DFT results

Calculations on Ta2IrGe2 in P4/mbm with PBEsol yield a conventional cell volume (10 atoms) of 158.3 Å³.
Calculations on InAlSe2 in C2/c with PBEsol yield a cell volume V of 400.3 Å³, a number of formula units Z of 4 and a volume per atom of 25.02 Å³.
With HSE06, we obtain for La2InGa3Al4 in Amm2, orthorhombic a cell volume (20 atoms) of 427.6 Å³.
With r2SCAN, we obtain for Mg15Si in P-6m2, hexagonal a volume of the conventional unit cell (Z = 1) of 348.5 Å³.
Calculations on In3AlAs4 in Pmm2, orthorhombic with PET-OMat-S (machine-learned potential) yield a unit cell volume of 223.6 Å³, a number of formula units Z of 1 and a volume per atom of 27.94 Å³.
With r2SCAN, we obtain for Sr2PbNbO6 in P4/mmm, tetragonal a conventional cell volume of 147.4 Å³ and a number of atoms in the cell of 10.
With LDA, we obtain for Ir2GaAl in P4/mmm a volume of the conventional unit cell of 53.32 Å³ and a number of formula units Z of 1.
With optB86b-vdW, we obtain for MgZrRhIn in F-43m a unit cell volume of 286.4 Å³ and a number of atoms in the cell of 16.